DFT results

| compound | space group | method | remark | result |
|---|---|---|---|---|
| Al4SiTe4 | I-4 | HSEsol | - | volume of the unit cell 515.2 Å³; number of atoms in the cell 18 |
| VZrP | #62 | GGA-PBE | - | volume of the unit cell 184.4 Å³; number of atoms in the cell 12 |
| rock-salt silver chloride | - | MS2 | - | volume of the unit cell 169.8 Å³; number of atoms in the cell 8 |
| In8Sn | I4/mmm | PET-OMAD-S (machine-learned potential) | doubtful: it relaxed to a cell whose proportions differ from the given one's by over 8% | volume of the unit cell 463.5 Å³; number of formula units Z 2; volume per atom 25.75 Å³ |